First-principles data

crystal	space group	system	functional	result
BiCa2F	No. 14	F 1s level	HSE06	binding energy from the valence band top 684.90 eV
hedenbergite (CaFeO6Si2)	-	Ca 2p3/2 level	HSE06	binding energy from the valence band top 346.01 eV
Sc2Se3 (scandium(III) selenide)	No. 70	Sc 2p level, reference: scandium, in space group 194	r2SCAN	binding energy from the valence band top 399.69 eV; binding energy shift 1.39 eV; initial state part of the shift 0.33 eV; screening part of the shift 1.06 eV
BiGd3O3	No. 12	Bi 4f7/2 level	HSE06	binding energy from the valence band top 155.29 eV
AgInS2 (silver indium sulfide)	No. 166	In 3d5/2 level	HSE06	binding energy from the valence band top 441.20 eV
La2MoO6	No. 121	O 1s level, reference: IrO2, in space group 136	r2SCAN	binding energy from the valence band top 527.83 eV; binding energy shift -2.17 eV; initial state part of the shift -3.54 eV; screening part of the shift 1.37 eV
SrNi2S4	P21/m	Sr 3d5/2 core level	HSE06	binding energy from the valence band top 131.61 eV